Compound & Symmetry & Functional & Calculated band gap [eV] \\
\hline
monoclinic Ba1 Cl1 F4 Tl1 & C2/m & hybrid DFT (HSE06) & 4.50 \\
SnZnTe2 & P3m1 & MVS & 0.47 \\